Formula	Space group	Functional	net magnetic moment μ [μ_B/atom]
RbHfCl3	No. 194	r²SCAN	0.00
Na2Sc2Si3O10	P-1	r²SCAN	0.00